Computed values

crystal; symmetry; theory; result
Ni7Si; Fm-3m; SevenNet-l3i5 (machine-learned potential); "cell volume 344.1 Å³; number of atoms in the cell 32"
2H-Si₀.₅Ge₀.₅; -; PBE; "cell volume 87.68 Å³; number of atoms in the cell 4"
brown phase BaNd₂CuO₅; -; RPBE; "cell volume 277.0 Å³; number of atoms in the cell 18"
FeF₂ (ferrous fluoride); No. 12; HSE06; cell volume (Z = 6) 234.2 Å³
CsScNb₂O₇; No. 123; MACE-MPA-0 (machine-learned potential); "cell volume 172.3 Å³; number of formula units Z 1"
CoBeB; P3212; r²SCAN; cell volume (9 atoms) 67.23 Å³
LiCa₂Mg₁₂Ni₄AlO₂₀; No. 2; r2SCAN+U+rVV10; "cell volume 380.0 Å³; number of atoms in the cell 40"
C₆H₆N₄NiS₂; No. 19; r2SCAN+rVV10; "cell volume 934.0 Å³; number of formula units Z 4; volume per atom 12.29 Å³"
LaLiIn₅; No. 123; HSE06; "cell volume 177.9 Å³; number of formula units Z 1"
Tl₃VSe₄; No. 217; LDA; "cell volume 433.9 Å³; number of formula units Z 2; volume per atom 27.12 Å³"
MgCd₃Zn₂Te₅Se; No. 8; MACE-MPA-0 (machine-learned potential); "cell volume 791.4 Å³; number of formula units Z 2"
Rh₂Si; No. 62; r²SCAN; "cell volume 157.6 Å³; number of formula units Z 4"
Ba₃RuP₃; No. 1; r²SCAN; cell volume (Z = 8) 1557 Å³
Sr₂H₃NO₆; No. 189; PBE+D3(BJ); "cell volume (Z = 1) 135.2 Å³; volume per atom 11.27 Å³"
KCdP; No. 129; PBEsol; cell volume (6 atoms) 150.2 Å³
ordered Zn₂Sn₀.₂₅Ge₀.₇₅O₄; No. 8; HSE06; "cell volume 608.8 Å³; number of atoms in the cell 56"
CoAs₂O₆; No. 162; r2SCAN+U+rVV10; cell volume (9 atoms) 88.47 Å³
ordered AlP₀.₅As₀.₂₅Sb₀.₂₅; No. 160; r²SCAN; "cell volume (hexagonal axes) 555.8 Å³; number of atoms in the cell 24; volume per atom 23.16 Å³"
NaKO; No. 160; MACE-MPA-0 (machine-learned potential); "cell volume (hexagonal axes) 177.5 Å³; number of atoms in the cell 9"
K₃TaSb₂O₉; No. 164; PBE; cell volume (15 atoms) 199.0 Å³
BaPdPbBi; Cmcm; r2SCAN+rVV10; "cell volume (Z = 4) 483.5 Å³; volume per atom 30.22 Å³"
Mg₂VAu₈; No. 12; r²SCAN; "cell volume 378.2 Å³; number of formula units Z 2"
K₄CdP₂; No. 166; PET-OMat-S (machine-learned potential); cell volume (hexagonal axes, Z = 3) 773.7 Å³
LiRhIn₂; No. 225; PET-OMAD-S (machine-learned potential); cell volume (16 atoms) 265.1 Å³